Computed values

Q: What does r2SCAN meta-GGA give for AgIrF5 (C2/c)?
A: The elastic constant (C11) is 57.7 GPa, the elastic constant (C12) is 13.2 GPa, the elastic constant (C13) is 38.2 GPa, the elastic constant (C22) is 34.9 GPa, the elastic constant (C23) is 22.9 GPa and the elastic constant (C33) is 71.6 GPa.

Task: estimate the r2SCAN meta-GGA result for La6N5F (C2/m, no. 12).
Answer: elastic constant (C46) 7.6 GPa

Q: What does r2SCAN+rVV10 give for ordered Y3PTe1.5S0.5 (C2/m, no. 12)?
A: The elastic constant (C46) is -9.7 GPa.

Task: estimate the r2SCAN meta-GGA result for PtSn4 (Ccce, no. 68).
Answer: elastic constant (C11) 136 GPa, elastic constant (C12) 47.8 GPa, elastic constant (C13) 39.1 GPa, elastic constant (C22) 108 GPa, elastic constant (C23) 45.7 GPa and elastic constant (C33) 130 GPa

Task: estimate the r2SCAN+U result for La2MnCrO6 (P-1, no. 2).
Answer: elastic constant (C45) -1.8 GPa, elastic constant (C46) -1.8 GPa and elastic constant (C56) 5.6 GPa

Q: What does r2SCAN+rVV10 give for tungsten hexafluoride (WF6) (Pnma, no. 62)?
A: The elastic constant (C11) is 32.2 GPa, the elastic constant (C12) is 5.8 GPa, the elastic constant (C13) is 6.6 GPa, the elastic constant (C22) is 32.6 GPa, the elastic constant (C23) is 7.6 GPa and the elastic constant (C33) is 31.2 GPa.

Task: estimate the r2SCAN meta-GGA result for Ti2RhPd2 (Cmcm, no. 63) (remark: elastically unstable).
Answer: elastic constant (C44) -11.4 GPa, elastic constant (C55) 55.4 GPa and elastic constant (C66) 54.0 GPa

Task: estimate the r2SCAN meta-GGA result for Sc3Pd2Ge4 (C2/m).
Answer: elastic constant (C44) 48.0 GPa, elastic constant (C55) 50.1 GPa, elastic constant (C66) 74.6 GPa, elastic constant (C15) -7.3 GPa, elastic constant (C25) -0.8 GPa and elastic constant (C35) -27.6 GPa

Task: estimate the r2SCAN meta-GGA result for Ta5Cr4Fe (P4/mmm).
Answer: elastic constant (C11) 377 GPa, elastic constant (C12) 138 GPa, elastic constant (C13) 126 GPa, elastic constant (C33) 358 GPa, elastic constant (C44) 73.9 GPa and elastic constant (C66) 76.4 GPa

Q: What does r2SCAN meta-GGA give for Cs2CdV2O6Cl2 (Cm, no. 8)?
A: The elastic constant (C11) is 46.9 GPa, the elastic constant (C12) is 11.6 GPa, the elastic constant (C13) is 12.6 GPa, the elastic constant (C22) is 63.9 GPa, the elastic constant (C23) is 18.4 GPa and the elastic constant (C33) is 29.4 GPa.

Q: What does r2SCAN meta-GGA give for ordered AgSn0.5Si0.5S2 (Pmn21, no. 31)?
A: The elastic constant (C11) is 120 GPa, the elastic constant (C12) is 31.2 GPa, the elastic constant (C13) is 33.7 GPa, the elastic constant (C22) is 60.9 GPa, the elastic constant (C23) is 22.5 GPa and the elastic constant (C33) is 72.9 GPa.

Task: estimate the r2SCAN meta-GGA result for ordered Zr0.75Ti0.25Ru (Pmmm, no. 47).
Answer: elastic constant (C11) 372 GPa, elastic constant (C12) 109 GPa, elastic constant (C13) 111 GPa, elastic constant (C22) 317 GPa, elastic constant (C23) 169 GPa and elastic constant (C33) 315 GPa

Q: What does r2SCAN meta-GGA give for Rh2SnP (Pmmn, no. 59)?
A: The elastic constant (C11) is 236 GPa, the elastic constant (C12) is 125 GPa, the elastic constant (C13) is 142 GPa, the elastic constant (C22) is 280 GPa, the elastic constant (C23) is 120 GPa and the elastic constant (C33) is 216 GPa.

Q: What does r2SCAN+rVV10 give for C12H8MnN8 (P21, no. 4)?
A: The elastic constant (C46) is 0.8 GPa.

Q: What does r2SCAN meta-GGA give for YSeF (P21/m)?
A: The elastic constant (C46) is -2.0 GPa.

Task: estimate the r2SCAN meta-GGA result for LaIrGe2Si (I4mm, no. 107).
Answer: elastic constant (C11) 207 GPa, elastic constant (C12) 60.5 GPa, elastic constant (C13) 78.7 GPa, elastic constant (C33) 194 GPa, elastic constant (C44) 59.8 GPa and elastic constant (C66) 57.5 GPa